{"formula": "Ba4SnGeBi4", "sg": "Cm", "case": "biaxial ε∥ = +2.4%, (010) plane", "xc": "r2SCAN meta-GGA", "distance from Bi to its farthest first-shell neighbor [Å]": 2.989, "(010) out-of-plane strain [%]": -1.746}